Computed values

## TiIrNi2Ge2 [P4mm]
PBEsol results
unit cell volume: 80.02 Å³
number of atoms in the cell: 6